formula; case; theory; result
pyrochlore-type scandium disilicate; Sc vacancy (V_{Sc}); r2SCAN with HSE06 band edges; "zero phonon line (electron capture at charge -2) 4.11 eV; relaxation energy (electron capture at charge -2) 1.37 eV; mean phonon energy (electron capture at charge -2) 74 meV; lower bound on the Huang Rhys factor (electron capture at charge -2) 18.3; classical barrier to nonradiative capture (electron capture at charge -2) 1.38 eV; emission peak if radiative (electron capture at charge -2) 2.74 eV"
hexagonal yttrium oxide sulfide; interstitial O (Oᵢ); r2SCAN with HSE06 band edges; "zero phonon line (electron capture at charge +1) 3.87 eV; relaxation energy (electron capture at charge +1) 0.84 eV; mean phonon energy (electron capture at charge +1) 41 meV; lower bound on the Huang Rhys factor (electron capture at charge +1) 20.7; classical barrier to nonradiative capture (electron capture at charge +1) 2.72 eV; emission peak if radiative (electron capture at charge +1) 3.03 eV"